{"compound": "Li2Ba3Zr(PO4)4", "space_group": "P-3", "method": "r2SCAN", "strongest infrared line [cm⁻¹]": 968, "strength of the strongest infrared line [km/mol per formula unit]": 6273, "strength per volume of all the infrared lines [km/mol per Å³]": 53.65, "share of the strongest infrared line in the strength of all [%]": 31, "highest vibration at Γ, without the longitudinal shift [cm⁻¹]": 1187}